RbBrCl2 (space group R-3m) by r²SCAN+rVV10 → unit-cell volume (hexagonal axes) 350.8 Å³, number of formula units Z 3